La3Ga4Cl [I4/mcm] / r2SCAN meta-GGA / incompressibility: 68 GPa
BaLaZn₁₀ [Pmmm, No. 47] / r2SCAN meta-GGA / incompressibility: 67 GPa
MgMnV₂O₆ [Cm, No. 8] / r²SCAN+U / incompressibility: 132 GPa
Nb₃V₅O₂₀ [P4, No. 75] / r²SCAN+rVV10 / incompressibility: 50 GPa
Ca₂RhAg [P4/mmm, No. 123] / r2SCAN meta-GGA / incompressibility: 54 GPa
CsAgSnF₆ [P312, No. 149] / r2SCAN meta-GGA / incompressibility: 22 GPa
FeGaTeO₆ [P-31c, No. 163] / r²SCAN+U / incompressibility: 188 GPa
TiMo₂Te₄ [C2/m, No. 12] / r²SCAN+rVV10 / incompressibility: 71 GPa
fluorite-type PtSn₂ / DFT (PBEsol) / incompressibility: 109 GPa
La₂CuSiI [P6₃/mmc, No. 194] / r2SCAN meta-GGA / incompressibility: 53 GPa
Sc₂NiPdC [P4/mmm, No. 123] / r2SCAN meta-GGA / incompressibility: 140 GPa
Hg3Zn3Se5Te [P3m1] / r2SCAN meta-GGA / incompressibility: 53 GPa